Computed values

According to PBEsol+DMFT, yttrium nickelate (YNiO3) in Pnma has a Sommerfeld coefficient γ of 13.625 mJ/(mol K²).
At the PBEsol+DMFT level, NbTaGe in Pnma shows a Sommerfeld coefficient γ of 3.210 mJ/(mol K²).
According to PBEsol+DMFT, the (110) surface of CoFeTi2Sb2 in I-42d (4.1-Å-thick slab) has a Sommerfeld coefficient γ of 42.192 mJ/(mol K²).
According to PBEsol+DMFT, NiB in Pnma has a Sommerfeld coefficient γ of 2.076 mJ/(mol K²).